Calculated properties

- Nb7Ge (Pm-3): MS-PBEl conventional cell volume 140.7 Å³, number of formula units Z 1
- perovskite KCoF3 (Pm-3m): r2SCAN0 unit cell volume (Z = 1) 66.00 Å³, volume per atom 13.20 Å³
- fluorite ceric oxide: r²SCAN unit cell volume (Z = 4) 160.5 Å³
- SnPb3O (Pm-3m): PBE cell volume (Z = 1) 131.9 Å³, volume per atom 26.38 Å³
- MnFrBr2Cl (Cmcm): PBEsol (remark: not the ground state) unit cell volume (20 atoms) 623.5 Å³
- WGeSiO6 (P2): SevenNet-0 (machine-learned potential) volume of the unit cell 165.4 Å³, number of atoms in the cell 9
- Au2Rb4Te (I4/mmm): r²SCAN volume of the unit cell 589.7 Å³, number of atoms in the cell 14
- dipotassium disilicate (K2Si2O5) (Cc): r2SCAN0 conventional cell volume (Z = 12) 1638 Å³